Calculated properties

* Nb5Se4 (space group I4/m): r2SCAN interband ε2 (3 eV) 13, interband ε2 (5 eV) 9.0
* Fe5Ni2 (space group I4/mmm): r2SCAN interband ε2 (3 eV) 15, interband ε2 (5 eV) 6.1
* LaZn (space group Pnma): r2SCAN interband ε2 (0.5 eV) 89, interband ε2 (0.75 eV) 53, interband ε2 (1 eV) 44, interband ε2 (1.25 eV) 36, interband ε2 (1.5 eV) 36, interband ε2 (2 eV) 21
* GaSbTe₂ (space group R-3m, no. 166): r2SCAN+rVV10 interband ε2 (0.5 eV) 99, interband ε2 (0.75 eV) 105, interband ε2 (1 eV) 95, interband ε2 (1.25 eV) 122, interband ε2 (1.5 eV) 71, interband ε2 (2 eV) 23